First-principles data

crystal & functional & separation work [J m⁻²] & shortest interatomic distance across the interface [Å] & interface dipole barrier [eV] \\
\hline
La$_2$TiO$_5$(100) covered by SrTiO$_3$(110), fit 3 & r²SCAN+rVV10 & 2.11 & 1.89 & 0.806 \\